Computed values

r²SCAN predicts that CsNaGeF6 (Pbcm) has a formation energy relative to the convex hull of 1 meV per atom, a crystal binding energy relative to isolated atoms of 4.19 eV/atom and a ρ_calc of 3.94 g cm⁻³.
r²SCAN+rVV10 gives monoclinic PbGe₃O₈ (P2/m) a mh* (harmonic average over directions) of 2.238 m₀.
r²SCAN+rVV10 with HSE06 band edges predicts that P63/mmc Ta2GaC(0001) on F-43m ZnSe(110) (remark: this method failed a lab check: a barrier's change between two metals on one substrate) has an electron injection barrier of 0.191 eV and a hole injection barrier of 2.15 eV.
r²SCAN+rVV10 predicts that amorphous Sn41Zn40Al19 oxide (remark: a learned potential made the glass) has a volumetric mass density of 5.793 g cm⁻³, a modulus of elasticity in tension of 127.440 GPa, a ⟨CN_cation⟩ of 5.058, an average bond distance of 1.998 Å and an energy of formation of -1.971 eV/atom.
r²SCAN predicts that tetragonal YScPd₆ (P4/mmm) has a mean Y Bader volume of 13.1 Å^3, a mean Sc Bader volume of 10.0 Å^3 and a mean Pd Bader volume of 18.1 Å^3.
HSE06 gives a lithium atom occupying a beryllium lattice site (LiBe) in chalcopyrite BeSnAs₂ (I4̄2d) a transition level ε(0/-) measured from the VBM of 0.03 eV and a transition level ε(0/-) measured down from the CBM of 1.31 eV.
r²SCAN+D4 predicts that tetragonal Ta₂Se (P4/nmm) has a sliding barrier ΔE_slide of 5.92 meV Å⁻² and a sliding energy barrier (higher value if there are two interlayer gaps) of 5.92 meV Å⁻².
r²SCAN predicts that tetragonal Mn₂Fe₃Al₄ (I4/mmm) has an E_f of -0.21 eV/atom.
PBEsol+D3(BJ) predicts that monoclinic Cu₂ZnGeS₂Te₂ (C2) (+2.4% biaxial strain in the (001) plane, other dimensions held) (remark: doubtful: the gap is so narrow that the bands may be crossed or inverted) has a calculated VBM–CBM gap of 0.03 eV.
r²SCAN gives tetragonal Li₂SrNbF₈ (I4̄) a depth of the other spin channel's band edge below the valence band maximum of 4.62 eV and an onset of opposite-spin states above the bottom of the conduction band of 0.59 eV.
r²SCAN and HSE06 gives BaCuV2O7 (Pnma) an ε∞ of 3.76, an ionic part of the relative permittivity of 5.18, a RI of 1.94, an optical birefringence of 0.111, a below-bandgap Fresnel reflectance of 0.102 and an electronic contribution to the polarizability of 17.7 Å³ per formula unit.
r²SCAN predicts that Sc5RuCu4 (P4/mmm) has an ε″ (interband, 0.5 eV) of 57, an ε″ (interband, 0.75 eV) of 22, an ε″ (interband, 1 eV) of 11, an ε″ (interband, 1.25 eV) of 12, an ε″ (interband, 1.5 eV) of 12 and an ε″ (interband, 2 eV) of 9.5.
MACE-MPA-0 (machine-learned potential) gives tetragonal Nb₂FeNi₉ (P4/mmm) a Hill-averaged shear modulus GH of 87.16 GPa, an aggregate Young's modulus Y (VRH) of 229.3 GPa, a second-order elastic constant C11 of 302.1 GPa, a second-order elastic constant C12 of 165.8 GPa, a second-order elastic constant C13 of 162.8 GPa and a second-order elastic constant C33 of 278.9 GPa.
r²SCAN predicts that monoclinic LaSeS (P2₁/c) has an effective mass of electrons along the crystallographic c axis of 0.38 m₀, an electron effective mass me* along the b direction of 0.39 m₀ and an electron effective mass along a of 0.56 m₀.
r²SCAN+U gives monoclinic La₂MnGaO₆ (P2₁/c) (at 300 K) a median free path ℓ of the phonons that carry heat of 39 nm, a thermal-conductivity-weighted median phonon group velocity of 3.0 km s⁻¹ and a median lifetime of heat-carrying phonons of 11 ps.
PBEsol predicts that tetragonal ordered HgS₀.₂₅Se₀.₂₅Te₀.₅ (P4̄2m) has an average volume per atom of 30.7 Å3/atom.
HSE06 predicts that SrGa2AsPO7 (R3) (on the lattice of CaGa2AsPO7) has a calculated direct gap Eg,dir of 5.143 eV.
r²SCAN predicts that rhombohedral La₂YMg₉ (R3̄m) has an unscreened Drude ħω_p of 3.31 eV, a minimum Drude plasma frequency over polarization directions of 3.24 eV, a lowest plasmon energy of 10.64 eV, a quasi-static Q_LSPR (−ε1/ε2) at 633 nm of 0.57, a solar-weighted absorptance of an optically thick sample of 33 % and a daylight transmittance of a 10 nm film of 27 %.
r²SCAN+U predicts that VOF2 (P31) has an E_f of -2.86 eV/atom.
r²SCAN gives Sr2Cu6P5 (I4/mmm) an average imaginary part of the interband relative permittivity (800–2500 nm) of 9.0.
r²SCAN+U predicts that tavorite-type lithium vanadium fluorophosphate has an electron density-of-states effective mass of 18 m₀, a conduction-band effective DOS at 300 K of 2e+21 cm⁻³, an energy separation to the next conduction band of the same spin of 0.00 eV, a hole density-of-states effective mass of 25 m₀, a valence-band effective DOS at 300 K of 3.1e+21 cm⁻³ and a VB1–VB2 splitting in the spin channel of the VBM of 0.13 eV.
r²SCAN predicts that monoclinic Ag₃Zn₂Ga₂ (C2/m) has a maximum ρλ over the transport axes of 12.5 ×10⁻¹⁶ Ω m².
r²SCAN+rVV10 predicts that Sr-ended SrVO₃(001) (cubic perovskite type) with a Pd(111) overlayer has an ideal work of separation (W_sep) of 1.50 J m⁻², a W_adh (upper limit 2 × metal surface energy) of 1.50 J m⁻², a contact angle (CA) of 102 ° and a film–substrate separation of 2.90 Å.
r²SCAN-L predicts that orthorhombic Ba₂HfO₄ (Pbam) has a calculated direct gap Eg,dir of 3.214 eV.